Calculations on the neutral nitrogen vacancy in cubic HfTi7N8 (space group #225) (N-rich) with DFT-r2SCAN yield a formation enthalpy of 2.9 eV.